[r2SCAN] PdRh2Te6 [C2/m]: unit cell volume = 447.8 Å³, number of formula units Z = 2, volume per atom = 24.88 Å³
[r²SCAN+rVV10] AlSiSe [R-3m]: unit cell volume (hexagonal axes) = 421.4 Å³, number of formula units Z = 6, volume per atom = 23.41 Å³